Task: estimate the r²SCAN+rVV10 result for Cmmm Nb5B6(010) on P4/mbm Mo3B2(100).
Answer: W_sep 5.80 J m⁻², shortest distance across the interface 2.48 Å and contact potential Vc 0.73 eV

Task: estimate the r²SCAN+rVV10 result for P6222 NbGe2(10-10) on P4/nmm AgLaOS(001), fit 2 (remark: this method failed a lab check: work of separation).
Answer: W_sep 1.94 J m⁻²

Q: What does r²SCAN+rVV10 give for cubic SrF₂(111)/rhombohedral BaB₂O₄(112̄0)?
A: The W_sep is 0.622 J m⁻², the shortest distance across the interface is 2.39 Å and the interface dipole potential is 0.417 eV.

Q: What does r²SCAN+rVV10 give for tetragonal CuAl₂(101)/monoclinic Ga₂O₃(100) (remark: this method failed a lab check: work of separation)?
A: The W_sep is 0.89 J m⁻².

Q: What does r²SCAN+rVV10 give for F-43m BeTe(110) on I-42d CuAlSe2(110)?
A: The W_sep is 1.17 J m⁻², the minimum film–substrate interatomic distance is 2.20 Å and the interface dipole energy is -0.08 eV.

Task: estimate the r²SCAN+rVV10 result for tetragonal MnIr(110)/orthorhombic NiGe(101).
Answer: W_sep 4.06 J m⁻², shortest distance across the interface 2.43 Å and contact potential Vc -0.12 eV

Q: What does r²SCAN+rVV10 give for orthorhombic SrCaSn(001)/hexagonal BeO(101̄0)?
A: The W_sep is 0.998 J m⁻², the shortest distance across the interface is 2.51 Å and the interface dipole potential is -0.201 eV.

Q: What does r²SCAN+rVV10 give for trigonal PtTe₂(0001)/hexagonal WC(101̄0)?
A: The W_sep is 1.03 J m⁻², the shortest distance across the interface is 2.20 Å and the contact potential Vc is -0.97 eV.